Task: estimate the r2SCAN+rVV10 result for InNaSnTe4 (space group I-4, No. 82).
Answer: cell volume V 524.0 Å³ and number of atoms in the cell 14

Task: estimate the GGA-PBEsol result for CSSeY4 (space group Imma, No. 74).
Answer: cell volume V 645.6 Å³ and number of atoms in the cell 28

Task: estimate the PET-OMat-S (machine-learned potential) result for Ga2NiTa (space group I4/mmm, No. 139) (remark: doubtful: it relaxed to a cell whose proportions differ from the given one's by over 8%).
Answer: cell volume V (Z = 2) 121.2 Å³

Q: What does r²SCAN give for Bi2CuZr6 (space group P-62m, No. 189)?
A: The cell volume V (Z = 1) is 202.0 Å³.

Task: estimate the PET-MAD-S 1.6 (machine-learned potential) result for RaO (space group P63mc).
Answer: cell volume V 113.8 Å³, number of formula units Z 2 and volume per atom 28.44 Å³

Q: What does LAK give for C5Si3 (space group P-43m, No. 215)?
A: The cell volume V is 73.96 Å³, the number of formula units Z is 1 and the volume per atom is 9.245 Å³.

Task: estimate the SevenNet-0 (machine-learned potential) result for B19 NiTi (space group Pmma, No. 51).
Answer: cell volume V 54.50 Å³ and number of atoms in the cell 4

Q: What does PET-OMAD-S (machine-learned potential) give for 4H-Cu (space group P63/mmc)?
A: The cell volume V is 45.31 Å³ and the number of atoms in the cell is 4.

Task: estimate the PET-OMat-S (machine-learned potential) result for CMoNNb (space group P4/mmm, No. 123).
Answer: cell volume V (4 atoms) 43.15 Å³

Task: estimate the DFT-LDA result for LaNb2O14Y5 (space group C2/m, No. 12).
Answer: cell volume V (44 atoms) 555.9 Å³

Q: What does r2SCAN+rVV10 give for C8H4N2S2 (space group P21/c)?
A: The cell volume V is 364.2 Å³ and the number of formula units Z is 2.

Q: What does MACE-MPA-0 (machine-learned potential) give for Cd2Hg4Zn6Te9Se3 (space group Fmm2)?
A: The cell volume V is 3029 Å³ and the number of formula units Z is 4.

Task: estimate the Tersoff (force field) result for GeSi2 (space group I-4m2, No. 119).
Answer: cell volume V (12 atoms) 250.2 Å³

Q: What does r2SCAN+rVV10 give for ClO4Ta (space group Cc, No. 9)?
A: The cell volume V (Z = 4) is 346.1 Å³ and the volume per atom is 14.42 Å³.

Q: What does DFT-LDA give for ordered Hf0.5Ti0.5GeTe (space group P4mm, No. 99)?
A: The cell volume V (6 atoms) is 116.4 Å³.

Q: What does r2SCAN+rVV10 give for post-perovskite CaO3Pt?
A: The cell volume V (20 atoms) is 226.0 Å³ and the volume per atom is 11.30 Å³.

Q: What does r2SCAN+rVV10 give for In2O5Ti (space group Cmcm, No. 63)?
A: The cell volume V is 424.0 Å³, the number of atoms in the cell is 32 and the volume per atom is 13.25 Å³.

Task: estimate the GGA-PBEsol result for Sc2YN3 (space group I4/mmm).
Answer: cell volume V 147.8 Å³ and number of formula units Z 2

Task: estimate the EAM (force field) result for AgCo2Ti (space group Pmm2, No. 25) (remark: doubtful: it relaxed to a cell whose proportions differ from the given one's by over 8%).
Answer: cell volume V 57.86 Å³ and number of atoms in the cell 4

Q: What does GGA-PBEsol give for UNi4Al (space group F-43m)?
A: The cell volume V is 312.7 Å³, the number of formula units Z is 4 and the volume per atom is 13.03 Å³.

Q: What does SevenNet-0 (machine-learned potential) give for Au2In2Sb (space group P-3m1, No. 164)?
A: The cell volume V is 123.7 Å³ and the number of formula units Z is 1.

Q: What does GGA-PBEsol give for dolomite-type Cd0.5Mg0.5CO3?
A: The cell volume V (hexagonal axes) is 308.5 Å³ and the number of atoms in the cell is 30.

Q: What does PBE+D3(BJ) give for Cd3SSe2 (space group Imm2)?
A: The cell volume V is 331.1 Å³ and the number of formula units Z is 2.

Task: estimate the r2SCAN+rVV10 result for Ge2PbTe3 (space group Cmc21, No. 36).
Answer: cell volume V 733.2 Å³ and number of formula units Z 4

Task: estimate the PBE+U result for AsO7VZn2 (space group Cm, No. 8).
Answer: cell volume V (Z = 2) 274.1 Å³

Task: estimate the rMS-RPBEl result for FePt (space group R-3m).
Answer: cell volume V (hexagonal axes) 82.59 Å³, number of atoms in the cell 6 and volume per atom 13.76 Å³

Q: What does PBE+D3 give for zinc-blende GaP (space group F-43m, No. 216)?
A: The cell volume V is 166.7 Å³, the number of atoms in the cell is 8 and the volume per atom is 20.84 Å³.

Q: What does MS2 give for AlAuSe4Sn (space group I-4, No. 82)?
A: The cell volume V is 370.7 Å³, the number of atoms in the cell is 14 and the volume per atom is 26.48 Å³.

Q: What does GGA-PBEsol give for C4Cr2Nb5Ti (space group Pm, No. 6)?
A: The cell volume V (Z = 1) is 150.3 Å³.

Q: What does HSE give for BaYSe2Cl (space group P4/mmm)?
A: The cell volume V is 156.6 Å³, the number of atoms in the cell is 5 and the volume per atom is 31.33 Å³.

Task: estimate the r2SCAN+D3 result for Co2FeSi (space group Fm-3m).
Answer: cell volume V (16 atoms) 173.3 Å³ and volume per atom 10.83 Å³

Q: What does MACE-MPA-0+D3(BJ) (machine-learned potential) give for BaCaO6Ti2 (space group Fm-3m, No. 225)?
A: The cell volume V is 489.4 Å³ and the number of formula units Z is 4.